First-principles data

| Compound | Case | Method | Remark | Result |
|---|---|---|---|---|
| amorphous In₀.₆Ti₀.₄O₁.₇/GaN heterojunction | - | r2SCAN with hybrid band edges | a learned potential made the glass; this method failed a lab check: barrier for electrons | ΔEc (In₀.₆Ti₀.₄O₁.₇ relative to GaN) -0.114 eV |
| Sc(0001) on LiCl(001) (rock salt structure) | - | r2SCAN+rVV10 with HSE06 band edges | - | electron barrier height 2.49 eV |
| TiAl(101) on HfO2(101) (tetragonal zirconia structure) | - | r2SCAN+rVV10 with HSE06 band edges | - | electron barrier height 1.83 eV |
| Im-3m Ta(110) on Pna21 BeSiN2(010) | - | r2SCAN+rVV10 with HSE06 band edges | this method failed a lab check: a barrier's change between two metals on one substrate | electron barrier height 2.85 eV; hole barrier height 3.66 eV |
| interface between YIr₂ and 3C-SiC(110) | - | r2SCAN with HSE06 band edges | this method failed its lab check | electron barrier height 0.59 eV; hole barrier height 1.63 eV |
| hexagonal HfB₂(101̄1)/cubic KHgF₃(110) contact | - | r2SCAN+rVV10 with HSE06 band edges | this method failed a lab check: a barrier's change between two metals on one substrate | electron barrier height -0.36 eV; hole barrier height 2.53 eV |
| N_Ge or N_Si substitutional defect at the C49-TiSi₂(010)/Si₀.₅Ge₀.₅(001) interface | at a coverage of 1.62 × 10¹⁴ atoms cm⁻² | hybrid DFT (HSE06) | another sort of site lies lower; an idealized interface; the same calculation in r2SCAN failed its lab check | Schottky barrier height for electrons 0.52 eV; barrier height for hole injection from the contact 0.41 eV |
| orthorhombic MoP₂(010)/scheelite-type ZrGeO₄(001) contact | - | r2SCAN+rVV10 with HSE06 band edges | this method failed a lab check: a barrier's change between two metals on one substrate | electron barrier height 1.34 eV; hole barrier height 4.48 eV |
| rhombohedral Ti₂O₃(011̄2)/trigonal Si₃N₄(101̄0) contact | - | r2SCAN+rVV10 with HSE06 band edges | this method failed a lab check: a barrier's change between two metals on one substrate | electron barrier height 3.64 eV; hole barrier height 2.50 eV |
| interface between PdZn and BeTe(001) | - | r2SCAN with HSE06 band edges | this method failed its lab check | electron barrier height 1.74 eV; hole barrier height 0.67 eV |
| hexagonal Hf₅Al₃N(101̄1)/hexagonal SrAs(101̄0) contact | - | r2SCAN+rVV10 with HSE06 band edges | this method failed a lab check: a barrier's change between two metals on one substrate | electron barrier height -0.139 eV; hole barrier height 0.711 eV |
| CuGa2 on AlGaAs2(001) | - | r2SCAN with HSE06 band edges | this method failed its lab check | electron barrier height 1.00 eV; hole barrier height 0.74 eV |